Computed values

crystal & space group & theory & remark & result \\
\hline
P4/nmm LaSF(001) on P63/m LaBr3(10-11) & - & r²SCAN+rVV10 & - & ideal work of separation 0.467 J/m^2; smallest cross-interface atomic separation 2.96 Å; interface dipole -0.343 eV \\
Ga$_{3}$Hf$_{3}$NiRh$_{2}$ & #189 & r2SCAN & - & imaginary part of the interband dielectric function at 3 eV 18; imaginary part of the interband dielectric function at 5 eV 13 \\
CdSnP$_{2}$(101) (I$\bar{4}$2d) grown on AgGaSe$_{2}$(101) (I$\bar{4}$2d) & - & r²SCAN+rVV10 & - & work of separation W$_{sep}$ 0.91 J/m^2; min. cross-interface atomic distance 2.45 Å \\
amorphous La0.9Mg0.1O1.45 on GaN & - & r2SCAN & a learned potential made the glass & density ρ of the insulating film 5.860 g/cm³; optical permittivity of the dielectric 4.126 \\
Co$_{6}$TaTi$_{5}$ & #65 & r2SCAN & - & atomic volume 14 Å³ per atom \\
Cu3AsSe4 & I-42m & r2SCAN & - & ρ(300 K) for 8 nm × 8 nm wire (r2SCAN, SOC-corrected where applicable) 125.7 μΩ·cm; r2SCAN Drude scattering time τ of electrons at 300 K, including any SOC correction 20.0 fs; phonon contribution to the electrical resistivity at 77 K (Ziman formula) 13.04 μΩ·cm; unscreened plasma frequency (r2SCAN, spin-orbit corrected where applicable) 1.87 eV; (1/ρ)(dρ/dT) of the phonon-limited resistivity at 300 K in r2SCAN with any SOC correction 0.352 % per K; ρ$_{max}$/ρ$_{min}$ over directions (r2SCAN, SOC-corrected where applicable) 1.23 \\
Pd$_{3}$Sc$_{2}$Y & #123 & r2SCAN & - & compression modulus 112 GPa \\
MnO$_{6}$TeY & #15 & r²SCAN+U & - & Neel temperature 3.7 K; mean-field estimate of the ordering temperature 7.1 K; Weiss temperature 1.4 K \\
Cu$_{7}$Rh$_{2}$ & #69 & HISS & - & calculated E$_{g}$ 0.0 eV \\
C2H10Ga2Ge4N2O12 & P-1 & r²SCAN+rVV10 & - & effective mass of holes at an angle of 8° to [111] 7.4 mₑ; m$_{h}$* (11° from b) 12 mₑ; effective mass of holes at an angle of 4° to [10$\bar{1}$] 40 mₑ \\
Na$_{2}$S(110) (Fm$\bar{3}$m) grown on SnO$_{2}$(110) (P4$_{2}$/mnm), coincidence cell 3 & - & r²SCAN+rVV10 & - & ideal work of separation 0.926 J/m^2; smallest cross-interface atomic separation 2.29 Å; interface dipole -1.98 eV \\
As$_{4}$Ni$_{2}$Pt$_{2}$Zr$_{3}$ & #6 & r2SCAN & - & distance between the nearest nickel and arsenic atoms 2.35 Å; distance between the nearest platinum and arsenic atoms 2.47 Å; distance between the nearest zirconium and arsenic atoms 2.63 Å; distance between the nearest zirconium and nickel atoms 2.77 Å \\